Simulation summary

| Compound | Space group | Case | Functional | Remark | Defect formation enthalpy ΔH_f [eV] |
|---|---|---|---|---|---|
| monoclinic Al₃As₄Bi₂Ga₃ | Cm, No. 8 | neutral Asᵢ defect, 48-atom simulation cell, with respect to the elemental phases | r2SCAN+rVV10 | doubtful: it includes the strain energy of another functional's geometry | 2.3 |
| Ga2NP | P3m1 | neutral N vacancy, 36-atom cell, from the pure elements | MACE-MPA-0 (machine-learned potential) | - | 1.5 |
| trigonal ordered Sn₀.₃₇₅Si₀.₁₂₅Ge₀.₅ | P3m1, No. 156 | neutral V_Ge defect (site 3 of 4), 32-atom simulation cell, with respect to the elemental phases | PBE | doubtful: it includes the strain energy of another functional's geometry | 1.2 |
| In2GaAlO6 | P-6m2 | neutral O vacancy (next to 3 Al), 30-atom cell, from the pure elements | PBE | doubtful: it includes the strain energy of another functional's geometry | 6.1 |
| δ-dinickel silicide | - | neutral V_Si defect, Ni-rich case, periodic cell with 24 atoms | PET-OMat-S (machine-learned potential) | - | 0.7 |
| monoclinic ordered Si₀.₅Ge₀.₅ | Cm, No. 8 | neutral V_Ge defect (site 2 of 3), Ge-rich case, periodic cell with 32 atoms | MACE-MPA-0 (machine-learned potential) | - | 2.2 |
| orthorhombic ordered Zr₀.₅Ti₀.₅Si₂ | F222, No. 22 | neutral Ti_Zr defect, 36-atom simulation cell, with respect to the elemental phases | r2SCAN | - | -0.1 |
| zircon-type LuPO4 | I41/amd | neutral Lu vacancy, 36-atom cell, from the pure elements | MACE-MPA-0 (machine-learned potential) | - | 15.5 |
| orthorhombic MnPd₂ | Pnma, No. 62 | neutral V_Pd defect (site 1 of 2), Mn-rich case, periodic cell with 24 atoms | r2SCAN | - | 1.0 |
| CoNiSi4 | P4/mmm | neutral Co-on-Si antisite, 24-atom cell, from the pure elements | MACE-MPA-0 (machine-learned potential) | - | 0.6 |
| monoclinic ordered Ba₀.₅Sr₀.₅Al₄ | C2/m, No. 12 | neutral V_Al defect (site 1 of 3), 30-atom simulation cell, with respect to the elemental phases | PBE | - | 1.3 |
| rhombohedral ordered InP₀.₂₅As₀.₇₅ | R3m, No. 160 | neutral V_As defect (site 3 of 3), 32-atom simulation cell, with respect to the elemental phases | PBEsol | - | 2.3 |
| monoclinic ordered Ga₀.₄Al₀.₆Sb | Cm, No. 8 | neutral V_Sb defect (site 4 of 5), 30-atom simulation cell, with respect to the elemental phases | PBEsol | doubtful: it includes the strain energy of another functional's geometry | 3.5 |
| cubic ordered Nb₃Al₀.₅Ga₀.₅ | Pm3̄, No. 200 | neutral Al_Nb defect, 32-atom simulation cell, with respect to the elemental phases | PW91 | doubtful: it includes the strain energy of another functional's geometry | -0.5 |
| tetragonal BaFPZn | P4/nmm, No. 129 | neutral P_Zn defect, 32-atom simulation cell, with respect to the elemental phases | SevenNet-l3i5 (machine-learned potential) | - | 2.3 |
| orthorhombic Mo₄TaTi | Amm2, No. 38 | neutral Mo_Ta defect, 36-atom simulation cell, with respect to the elemental phases | r2SCAN | doubtful: it includes the strain energy of another functional's geometry | 0.1 |